1. MnAlB4 (space group P6/mmm), transition: Néel: r²SCAN disordered spins mean-field Néel temperature from disordered spins 1349 K